GdHg2 [P6/mmm, #191]
functional: r²SCAN
remark: the magnetic order is undecided
total magnetic moment per atom: 0.00 μ_B/atom